[MACE-MPA-0 (machine-learned potential)] In7P4As3 in R3m, rhombohedral: unit cell volume (hexagonal axes) = 1173 Å³, number of formula units Z = 3
[r²SCAN] SrZnTeO5 in C2/c: cell volume = 433.9 Å³, number of atoms in the cell = 32, volume per atom = 13.56 Å³
[HSE] CuPt7Ge2 in Cm, monoclinic: unit cell volume (20 atoms) = 315.2 Å³
[r²SCAN] wurtz-stannite AgCd2GaSe4: conventional cell volume (16 atoms) = 430.1 Å³, volume per atom = 26.88 Å³
[BEEF-vdW] IrCoGeSi in Pmn21, orthorhombic: unit cell volume = 111.5 Å³, number of atoms in the cell = 8, volume per atom = 13.94 Å³
[r2SCAN+D3(BJ)] ZrMoS4 in Cm, monoclinic: conventional cell volume = 236.6 Å³, number of formula units Z = 2, volume per atom = 19.72 Å³
[GGA-PBEsol] stannite Cu2HgSnSe4: unit cell volume = 388.2 Å³, number of atoms in the cell = 16
[GGA-PBEsol] ordered ScTe0.5S0.5 in P4/mmm, tetragonal: unit cell volume (4 atoms) = 84.45 Å³